First-principles data

KTi2F6 (P4/nmm) by DFT (r2SCAN) -> cell volume 268.6 Å³, number of formula units Z 2
K12Au5Bi (Immm) by DFT (r2SCAN) -> volume of the conventional unit cell (Z = 2) 1431 Å³
LiCaIn2 (F-43m) by MACE-MPA-0 (machine-learned potential) -> cell volume V 383.4 Å³, number of atoms in the cell 16, volume per atom 23.97 Å³
Sr2CaCu2 (P4/mbm) by DFT (r2SCAN) -> volume of the conventional unit cell 300.7 Å³, number of formula units Z 2
ordered PbS0.5Se0.5 (R-3m) by PET-MAD-S 1.6 (machine-learned potential) -> volume of the conventional unit cell (hexagonal axes) 337.5 Å³, number of atoms in the cell 12
CaSc2Ge2 (I4/mmm) by DFT (r2SCAN) -> conventional cell volume 235.9 Å³, number of formula units Z 2
W3TaMo2Al2 (Pmm2) by MS1 -> volume of the unit cell (8 atoms) 123.6 Å³
LaFe5P3 (Cmcm) by DFT (r2SCAN) -> cell volume (36 atoms) 518.8 Å³, volume per atom 14.41 Å³
ordered Cd0.5Hg0.5S (P-4m2) by DFT (LDA) -> cell volume V (4 atoms) 97.23 Å³
HfOsIrAl (F-43m) by PET-OMAD-S+D3(BJ) (machine-learned potential) -> unit cell volume (Z = 4) 237.1 Å³
Ge2Te3 (P1) by r2SCAN+D4 -> unit-cell volume (Z = 4) 719.8 Å³, volume per atom 35.99 Å³
Sc2MgCu (P4/mmm) by DFT (r2SCAN) -> unit-cell volume 81.40 Å³, number of atoms in the cell 4
Ca2LaP2 (R-3m) by r2SCAN+D3(BJ) -> unit cell volume (hexagonal axes, 15 atoms) 480.6 Å³
α-PbF2 by DFT (r2SCAN) -> conventional cell volume 191.5 Å³, number of formula units Z 4
Hg3SeTe2 (I-4m2) by DFT (r2SCAN) -> unit cell volume 401.5 Å³, number of atoms in the cell 12
RhIn2 (P4/mmm) by SevenNet-0 (machine-learned potential) -> conventional cell volume 65.27 Å³, number of atoms in the cell 3, volume per atom 21.76 Å³
Sc11Ru4 (Fm-3m) by DFT (r2SCAN) -> volume of the conventional unit cell 2371 Å³, number of formula units Z 8
PdAgAu (I4mm) by DFT (r2SCAN) -> unit cell volume (Z = 2) 98.88 Å³
BiIrF6 (R-3) by DFT (r2SCAN) -> unit cell volume (hexagonal axes, 24 atoms) 358.8 Å³
Zr2NiRu (Pmc21) by DFT (r2SCAN) -> unit cell volume 138.1 Å³, number of formula units Z 2
W3Ru2Ni (P4/mmm) by hybrid DFT (HSE06) -> unit cell volume (Z = 1) 84.47 Å³
Ga5Al3AsSb7 (Pmm2) by DFT (LDA) -> cell volume V 441.9 Å³, number of atoms in the cell 16
celestine (SrSO4) (Pnma) by r2SCAN+D4 -> volume of the conventional unit cell 304.3 Å³, number of atoms in the cell 24
AuGa2 (Fm-3m) by PW91+SOC -> cell volume (12 atoms) 238.0 Å³, volume per atom 19.83 Å³